How well do first-principles methods describe anti-bixbyite Mg3N2?

Cohesive energy: calculated: r²SCAN 3.86 eV/atom; diffusion Monte Carlo on cohesion (with LDA's fixed nodes) 3.761 eV/atom; r2SCAN+rVV10 3.97 eV/atom | lab: 439.58 kcal/mol, or 3.8124 eV per atom (0 K); 442.96 kcal/mol, or 3.8417 eV per atom (enthalpy of atomisation at 298.15 K)
Lattice constant a: calculated: HSE06 9.919 Å; r²SCAN 9.917 Å | lab: 9.95 Å (cubic); 9.96 Å (D5_3 (bixbyite type), diffraction); 9.9 Å (Mn2O3 type); 9.97 Å (cI80)
Density: calculated: r2SCANh 2.76 g/cm³; r2SCAN+rVV10 2.75 g/cm³; HSE06+D3 2.86 g/cm³; r²SCAN 2.74 g/cm³; HSE06 2.75 g/cm³ | lab: 2.7 g/cm³; 2.71 g/cm³ (cubic, 298 K); 2.712 g/cm³ (Mn2O3 type)
Heat capacity at 300 K: calculated: r²SCAN 94 J/(K mol Mg3N2) | lab: 104.6 J/(mol K) (heat capacity, 298 K); 25 cal/(mol K) (heat capacity, 298.15 K)
Formation energy: calculated: SevenNet-l3i5 (machine-learned potential) -0.777 eV/atom; HSE06+D3 -0.916 eV/atom; PET-OMAD-S+D3(BJ) (machine-learned potential) -0.933 eV/atom; r²SCAN -0.922 eV/atom; PBEsol -0.812 eV/atom; r2SCANh -0.923 eV/atom; MACE-MPA-0 (machine-learned potential) -0.799 eV/atom; PET-OMat-S (machine-learned potential) -0.799 eV/atom; HSE06 -0.781 eV/atom; SevenNet-0 (machine-learned potential) -0.789 eV/atom; PET-MAD-S 1.6 (machine-learned potential) -0.948 eV/atom; r2SCAN+D3(BJ) -0.98 eV/atom; r2SCAN+rVV10 -0.96 eV/atom | lab: -110.7 kcal/mol, or -0.9601 eV/atom (formation enthalpy, from heat of explosion of lead azide-metal powder mixtures, explosion calorimetry); -115.2 kcal/mol, or -0.9991 eV/atom (formation enthalpy, 298 K); -461.5 kJ/mol, or -0.9566 eV/atom (formation enthalpy, cubic, 298 K); -461 kJ/mol, or -0.956 eV/atom (formation enthalpy, cubic)
Band gap: calculated: r2SCANh 2.88 eV; DD-RSH-CAM 3.34 eV; HISS 3.55 eV; GW (G₀W₀@r2SCAN) 3.29 eV; G₀W₀@r2SCAN, by G0W0 to which the spectrum is moved 3.32 eV; evGW0 3.44 eV; an optimally tuned hybrid 3.18 eV; DD-r2SCANH 3.50 eV; TASK 3.08 eV; HSE06+D3 3.00 eV; r2SCAN+rVV10 2.20 eV; r²SCAN 2.22 eV; G₀W₀@r2SCAN 3.32 eV; HSE06 2.75 eV | lab: 2.8 eV (anti-bixbyite)